Calculated properties

| crystal | space group | system | method | remark | result |
|---|---|---|---|---|---|
| Ag2CdSnS4 | I-42m, tetragonal | vanadium substitutional on tin | HSE06 hybrid DFT | - | (+/0) CTL above the VBM 0.14 eV; (+/0) CTL below the CBM 1.17 eV; (0/−) CTL above the VBM 0.91 eV; (0/−) CTL below the CBM 0.40 eV |
| cubic yttrium(III) oxide | Ia-3, cubic | calcium substitutional on yttrium complexed with a silicon substitutional on yttrium | PBE0 | - | (+/0) CTL above the VBM 1.44 eV; (0/2−) CTL above the VBM 5.37 eV |
| Li5La5Si4N12 | P-4b2, tetragonal | carbon substitutional on nitrogen, Wyckoff position 4g (0.21, 0.71, 0) | r2SCAN with HSE06 band edges | - | (0/−) CTL above the VBM 1.53 eV; (0/−) CTL below the CBM 2.01 eV |
| tritantalum pentanitride | Cmcm, orthorhombic | cobalt substitutional on tantalum, 4c (0, 0.2, 0.25) | r2SCAN with HSE06 band edges | further charges may be stable | (3+/2+) CTL above the VBM 0.93 eV; (3+/2+) CTL below the CBM 1.31 eV; (2−/3−) CTL above the VBM 1.33 eV; (2−/3−) CTL below the CBM 0.91 eV |
| Mg4Te3S | Pmn21 | Te vacancy, site 2a at 0 0.16 0.61 | r2SCAN+rVV10 with HSE06 band edges | further charges may be stable | (2+/0) CTL above the VBM 1.88 eV; (2+/0) CTL below the CBM 1.46 eV; (0/−) CTL above the VBM 2.95 eV; (0/−) CTL below the CBM 0.39 eV |
| RbNa2TmF6 | R3 | Ho on Na's site, site 3a at 0 0 0.22 | HSE06 hybrid DFT | further charges may be stable; 4f levels left out | (2+/0) CTL above the VBM 7.06 eV; (2+/0) CTL below the CBM 1.47 eV |
| tetragonal AGS | - | vacant silver site | r2SCAN with HSE06 band edges | - | (0/−) CTL above the VBM 0.11 eV; (0/−) CTL below the CBM 2.14 eV |
| a-O0.6Zn0.2Sn0.2 | - | chlorine substitutional on oxygen, site-to-site average | r2SCAN meta-GGA | the same calculation in HSE06 failed its lab check; a learned potential made the glass | (+/−) CTL above the VBM 1.86 eV |
| ordered In0.5Ga1.5O3 | P-1, triclinic | indium interstitial | HSE06 hybrid DFT | further charges may be stable | (2+/+) CTL above the VBM 3.40 eV; (2+/+) CTL below the CBM 0.36 eV; (+/0) CTL above the VBM 3.73 eV; (+/0) CTL below the CBM 0.03 eV |
| Ca2HfO4 | Pbam | Ca vacancy | HSE06 hybrid DFT | - | (2+/+) CTL above the VBM 0.69 eV; (2+/+) CTL below the CBM 4.78 eV |
| LuGG garnet | - | silicon substitutional on gallium, Wyckoff 24d, x = 0.38, y = 0, z = 0.25 | DD-RSH-CAM | - | (+/0) CTL above the VBM 6.63 eV; (+/0) CTL below the CBM 0.03 eV |
| K3Al2As3 | P21/m, monoclinic | vacant arsenic site, at (0.67, 0.25, 0.26) on a 2e lattice site | DD-RSH-CAM | further charges may be stable | (3+/2+) CTL above the VBM 0.04 eV; (3+/2+) CTL below the CBM 2.43 eV; (2+/+) CTL above the VBM 0.28 eV; (2+/+) CTL below the CBM 2.20 eV; (+/−) CTL above the VBM 1.90 eV; (+/−) CTL below the CBM 0.58 eV |
| lanthanum dititanate | P21, monoclinic | interstitial hydrogen atom | DD-RSH-CAM | - | (+/0) CTL above the VBM 4.38 eV; (+/0) CTL below the CBM 1.37 eV; (0/−) CTL above the VBM 5.29 eV |
| CdGaSbS | R3m, rhombohedral | fluorine substitutional on sulfur | r2SCAN+rVV10 with HSE06 band edges | - | (+/−) CTL above the VBM 0.49 eV; (+/−) CTL below the CBM 0.42 eV |
| LiGeBO4 | I-4, tetragonal | antisite germanium on the lithium sublattice | r2SCAN with HSE06 band edges | further charges may be stable | (3+/+) CTL above the VBM 2.24 eV; (3+/+) CTL below the CBM 4.55 eV; (+/−) CTL above the VBM 4.80 eV; (+/−) CTL below the CBM 1.99 eV |
| Ba2SrSeO6 | Fm-3m | interstitial O | HSE06 hybrid DFT | - | (0/2−) CTL above the VBM 3.60 eV; (0/2−) CTL below the CBM 0.97 eV |